DFT results

tetragonal ZnTiHf (#107) by r²SCAN → G 63.2 GPa, Young's modulus 161 GPa, Poisson's ratio 0.27, ρ 9.07 g/cc, bulk modulus 119 GPa, universal elastic anisotropy index 1.8
Ba2AcIrO6 (C2/m) by HSE → calculated direct gap E_g^dir 1.38 eV
HfS2 (R-3m), interstitial S, in the growth that favours it most by r2SCAN+rVV10 with HSE06 band edges → defect formation enthalpy with the Fermi energy at midgap 1.42 eV
a-Ge0.6Sc0.4O1.8 deposited on GaN by r2SCAN with hybrid band edges (remark: a learned potential made the glass; this method failed a lab check: barrier for electrons) → electron barrier height 1.56 eV
monoclinic Zn4SeTe2S (#8), ε_[001] = +1.6%, uniaxial by SG4 → directional harmonic mean hole mass ⟨1/m_h*⟩⁻¹ 0.252 m_0, E_strain 1.220 meV/atom, uniaxial stress σ (positive in tension) 1.095 GPa
LiYbPd2Sn4 (Amm2) by r²SCAN → spectral width of the hyperbolic regime 0.00 eV, mean interband ε″ (800–2500 nm) 35
trigonal PbAgCsF6 (#149) by r²SCAN → 6p-projected electron count per Pb site in the occupied bands 0.7, DOS-weighted average of E − E_VBM over occupied Pb 6p states -4.84 eV, 2p-projected electron count per F site in the occupied bands 5.6, DOS-weighted average of E − E_VBM over occupied F 2p states -3.54 eV
rhombohedral PaNF (#166) by r²SCAN → magnetic moment per atom 0.00 Bohr magnetons per atom
BaAg2SnSe4 (I222) by r2SCAN+rVV10 and r2SCAN → ν of the strongest IR band 237 1/cm, maximum IR mode intensity 167 km/mol, total IR intensity 1066 km/mol, highest infrared-active longitudinal optical mode frequency 249 1/cm
simple cubic Bi (#221) by r2SCAN+rVV10 → K_0 51 GPa [experimental value: Bi (R-3m): bulk modulus 31 GPa (polycrystal)]
rhombohedral Al2Au4CuLa (#166) by r²SCAN → 5d-projected electron count per Au site in the occupied bands 9.6, centroid of the occupied Au 5d PDOS (E_F = 0) -5.31 eV, 3p-projected electron count per Al site in the occupied bands 2.5, centroid of the occupied Al 3p PDOS (E_F = 0) -3.83 eV
trigonal SnAg2La2Si (#156) by r²SCAN → K_0 69 GPa
hexagonal CdS(10-10) covered by hexagonal Hf5Al3N(0001) by r2SCAN+rVV10 with HSE06 band edges (remark: this method failed a lab check: a barrier's change between two metals on one substrate) → n-type Schottky barrier height 0.11 eV, p-type Schottky barrier height 2.08 eV
Ag3SbS4 (Pmn21), electrons by r2SCAN + spin-orbit coupling (remark: The undoped crystal's own electrons and holes change the coefficient by 10 μV/K or more up to 10¹⁸ per cm³ at 900 K, and the second set's often at heavier doping and lower temperature too. Those values hang on the gap, and on giving electrons and holes the same relaxation time. r2SCAN usually makes a gap too narrow. HSE06 gives these bands a gap of 1.20 eV) → Seebeck coefficient S at T = 300 K and doping concentration 1e+18 cm⁻³ -236 μV K⁻¹, Seebeck coefficient S at T = 300 K and doping concentration 1e+19 cm⁻³ -88 μV K⁻¹, Seebeck coefficient S at T = 300 K and doping concentration 1e+20 cm⁻³ -28 μV K⁻¹
triclinic C16H12ClN3S (#2) by r2SCAN+rVV10 → EFG V_zz (S) 13.9 ×10²¹ V/m², S-site field-gradient asymmetry parameter 0.66, magnitude of C_Q(S) 23.3 MHz, highest NQR transition frequency for S 12.4 MHz, EFG V_zz (Cl) 34.4 ×10²¹ V/m², Cl-site field-gradient asymmetry parameter 0.16
cubic GaP(110) grown on M'-GdTaO4(010), coincidence cell 2 by r2SCAN+rVV10 with HSE06 band edges (remark: 4f levels left out) → valence band discontinuity ΔE_v (positive if higher in GaP) 3.62 eV, conduction band discontinuity ΔE_c (positive if higher in GaP) 0.226 eV
monoclinic WV3Se8 (#8) by HSE → calculated direct gap E_g^dir 0.81 eV
Y2MgRhO6 (P21/c) by HSE → size of the largest magnetic moment inside any rhodium atomic sphere 0.58 μ_B
tetragonal In5RhCe (#123) by r2SCAN0 → magnetic moment per atom 0.00 Bohr magnetons per atom
monoclinic GaPtScGe (#12) by r²SCAN → 450 nm reflectance 52 %, 550 nm reflectance 53 %, 633 nm reflectance 53 %, 650 nm reflectance 53 %
monoclinic CaGeP2O8 (#15) by r²SCAN → calculated bandgap energy 5.23 eV
tetragonal CuGaTe2(110) grown on zinc-blende ZnTe(110) by r2SCAN+rVV10 with HSE06 band edges → valence band discontinuity ΔE_v (positive if higher in CuGaTe2) 0.42 eV
tetragonal Zr3HfO8 (#121), (001) facet, terminated by 2 O over 2 Zr, from the bulk band edges by r²SCAN → VBM depth below vacuum 8.17 eV
rhombohedral Li5HF4 (#166), biaxial ε_∥ = +1.5%, (0001) plane by HSE → lattice parameter a 2.875 Å, lattice parameter c 34.65 Å, ρ 2.243 g/cc, mean nearest-neighbor separation 2.020 Å, shortest bond length from Li to its first coordination sphere 2.017 Å, maximum first-shell bond length around lithium 2.035 Å